monoclinic Y2Al2C3 [C2/m] | r2SCAN meta-GGA | unit cell volume 204.7 Å³ | number of formula units Z 2
monoclinic MoTa2AlC3 [Cm] | DFT (PBEsol) | unit cell volume 160.2 Å³ | number of atoms in the cell 14
monoclinic Cs2SnPbSb2 [Pm] | HSEsol | volume of the unit cell (6 atoms) 243.4 Å³
CsSb4F13 [I-4] | DFT (PBEsol) (remark: doubtful) | cell volume (Z = 2) 613.2 Å³
Mg2Ir5B2As [P4/mbm] | r2SCAN meta-GGA | cell volume 261.4 Å³ | number of formula units Z 2
tetragonal V3Cr4Mn [P4/mmm] | r2SCAN meta-GGA | cell volume V (8 atoms) 103.6 Å³
α-lithium zinc phosphate | DFT (PBEsol) | volume of the unit cell (224 atoms) 2695 Å³
trigonal WMo2 [P-3m1] | r2SCAN meta-GGA | volume of the conventional unit cell (3 atoms) 47.18 Å³
monoclinic RbICl [Cm] | DFT (PBEsol) | unit cell volume (Z = 4) 517.6 Å³
rhombohedral V2Mo2Al3 [R-3m] | DFT (PBEsol) | conventional cell volume (hexagonal axes) 299.1 Å³ | number of atoms in the cell 21 | volume per atom 14.24 Å³
hexagonal AlSH [P-6m2] | WC | cell volume (3 atoms) 33.01 Å³
V8In [C2/m] | PET-MAD-S 1.6 (machine-learned potential) | volume of the conventional unit cell 258.3 Å³ | number of formula units Z 2